Computed values

crystal, symmetry, method, optical reflectivity R at 450 nm [%], optical reflectivity R at 550 nm [%], optical reflectivity R at 633 nm [%], optical reflectivity R at 650 nm [%]
SrCa2Ga6, "P6/mmm, no. 191", r2SCAN, 32, 51, 54, 53
Nb4InC2O, P-6m2, r2SCAN, 46, 48, 53, 53
Ca2Rh3ZnGe4, P-4m2, r2SCAN, 45, 52, 64, 67
Mn3GeC, "I4/mcm, no. 140", r2SCAN, 45, 52, 55, 55
Co2FeAl, P4/mmm, r2SCAN, 54, 58, 57, 57
Pd4Zn8In, "Pmm2, no. 25", r2SCAN, 58, 66, 69, 70
HfRhIr, "P63/mmc, no. 194", r2SCAN, 55, 47, 50, 50
Tl2Cu2GeTe4, "Fmm2, no. 42", r²SCAN+rVV10, 41, 41, 41, 42
Ag3GeSe2S2, "C2, no. 5", r2SCAN, 18, 22, 15, 14
BaPt2InGa, "P4/nmm, no. 129", r2SCAN, 41, 60, 64, 64
SrCaRh2Ge2, P4mm, r2SCAN, 36, 49, 52, 52
W2Co3Si Laves phase, -, r2SCAN, 57, 56, 56, 57
ZrZn2Ga3, "Cmmm, no. 65", r2SCAN, 63, 64, 60, 60
Au2Bi3, "C2/c, no. 15", r²SCAN+rVV10, 69, 74, 77, 77
BaPtAs2, "Cm, no. 8", r²SCAN+rVV10, 42, 42, 44, 45
SrPd9Al2, "I41/amd, no. 141", r2SCAN, 52, 55, 55, 54